Task: estimate the mBEEF result for HgPbSe$_2$ in P$\bar{4}$m2 (+1% biaxial strain in the (110) plane).
Answer: atomic volume 34.8 A^3/atom

Q: What does r2SCAN give for Hf4NiSi in I422?
A: The imaginary dielectric function ε$_2$ (interband only) at 0.5 eV is 78, the imaginary dielectric function ε$_2$ (interband only) at 0.75 eV is 67, the imaginary dielectric function ε$_2$ (interband only) at 1 eV is 47, the imaginary dielectric function ε$_2$ (interband only) at 1.25 eV is 38, the imaginary dielectric function ε$_2$ (interband only) at 1.5 eV is 31 and the imaginary dielectric function ε$_2$ (interband only) at 2 eV is 15.

Q: What does PBEsol give for CsLaSe$_2$ in P$\bar{3}$m1?
A: The atomic volume is 35.3 A^3/atom.

Task: estimate the r2SCAN result for BaPtH6 in R-3m.
Answer: m$_h$* (ab plane) 1.1 m₀ and c-axis hole mass m$_h$,c 0.71 m₀